{"formula": "V₂Ti₂O₇", "sg": "P-1", "xc": "harmonic phonons (r2SCAN, with PBEsol+U's Born charges)", "r2SCAN first phonon gap ω_top/ω_bottom (no gap = 1)": 1, "phonon zero-point energy computed with the r2SCAN functional [meV atom⁻¹]": 70.7, "phonon entropy at 298 K calculated with r2SCAN [J/(mol K)]": 177, "constant-volume heat capacity at 298 K (r2SCAN, harmonic approximation) [J/(mol K)]": 206}
{"formula": "ZrRhBi", "sg": "F-43m", "xc": "r2SCAN meta-GGA", "50 K vibrational entropy [J/(mol K)]": 11.4, "100 K vibrational entropy [J/(mol K)]": 37.8, "200 K vibrational entropy [J/(mol K)]": 80.4, "298 K vibrational entropy [J/(mol K)]": 108.3, "600 K vibrational entropy [J/(mol K)]": 159.3, "1000 K vibrational entropy [J/(mol K)]": 197.1}
{"formula": "CoW₈", "sg": "I4/mmm", "case": "on the lattice of V8Co", "xc": "PBEsol+DMFT", "electronic specific heat coefficient C_el/T [mJ/(mol K²)]": 25.884}
{"formula": "amorphous Ta₆₀Hf₃₅N₅", "xc": "r2SCAN meta-GGA", "remark": "a learned potential made the glass; some cells are partly ordered", "DOS at the Fermi level [per eV per atom]": 0.85, "Sommerfeld parameter γ without mass enhancement [×10⁻⁴ k_B/K per atom]": 2.4}